Computed values

r²SCAN+rVV10 run on Ac2AgIn in Fm-3m, #225, (321) face finished: specific surface energy = 0.9 J m-2
r2SCAN run on AgS2Ti in P6_3/mmc, #194, (10-11) face finished: specific surface energy = 0.5 J m-2
r²SCAN+rVV10 run on Cs2Sr2(CO3)3 in I213, (100) surface finished: specific surface energy = 0.6 J m-2
r2SCAN run on Ag4GaO12Ta3 in R-3, #148, (4-3-11) face finished: specific surface energy = 1.0 J m-2
HSE06 run on Ag3CuIn in Pnma, #62, (100) face, 10.5 Å slab (remark: doubtful: it includes the strain energy of another functional's geometry) finished: specific surface energy = 1.0 J m-2
r2SCAN run on defect chalcopyrite zinc indium selenide, (100) face finished: specific surface energy = 0.5 J m-2
r2SCAN run on O14P2Sr2Te2Zn3 in P2_1/c, #14, (102) face (remark: perhaps lowered by a distortion) finished: specific surface energy = 0.8 J m-2
WC run on Al2GaP2Sb in I-4m2, #119, (100) face, 10.0 Å slab (remark: doubtful: it includes the strain energy of another functional's geometry) finished: specific surface energy = 0.7 J m-2
r2SCAN run on Ag2F8Mg in P2_1/c, #14, (010) face, terminated by F over half a layer of F, AgF, half a layer of F and Mg finished: specific surface energy = 0.3 J m-2
PBEsol run on Co3Mn4Ni in P4/mmm, #123, (110) face, 6.0 Å slab finished: specific surface energy = 2.6 J m-2
r2SCAN run on GeIn2O6Zn in R3, #146, (11-26) face finished: specific surface energy = 1.3 J m-2
PBEsol run on MnNiSn in P63/mmc, (11-20) surface, 6.5 Å film finished: specific surface energy = 1.5 J m-2
r2SCAN run on AlLiO4Ti in Imma, #74, (001) face finished: specific surface energy = 1.3 J m-2
PBEsol run on Os2TiAl in Fm-3m, (100) surface finished: specific surface energy = 3.1 J m-2
r2SCAN run on C7Nb8Zr3 in P-3m1, #164, (10-13) face finished: specific surface energy = 2.7 J m-2
r2SCAN run on GaSbTi6 in Amm2, #38, (011) face finished: specific surface energy = 1.5 J m-2
r2SCAN run on O4SnTi in Pbca, #61, (010) face finished: specific surface energy = 1.2 J m-2
r2SCAN run on CNZr2 in P4/mmm, #123, (100) face, terminated by half a layer of ZrC over ZrN finished: specific surface energy = 2.3 J m-2
r2SCAN run on Pt2Si3 in P6_3/mmc, #194, (0001) face finished: specific surface energy = 1.3 J m-2
r²SCAN+rVV10 run on zinc-blende gallium(III) arsenide in F-43m, #216, (311) face finished: specific surface energy = 1.0 J m-2 [measured: GaAs (zinc-blende, F-43m): surface energy = 0.86 J/m² ((110) face)]
r2SCAN run on FeGeIrRu in P2_1/m, #11, (001) face finished: specific surface energy = 1.8 J m-2
r2SCAN run on Al3GeNi4 in Im-3m, #229, (321) face, without spin polarization finished: specific surface energy = 1.6 J m-2
HSE12 run on BaLa2Se3 in P-3m1, #164, (10-10) face, 7.5 Å slab (remark: doubtful: it includes the strain energy of another functional's geometry) finished: specific surface energy = 1.1 J m-2
r2SCAN run on HN4SiY3 in I4/mcm, #140, (101) face finished: specific surface energy = 1.4 J m-2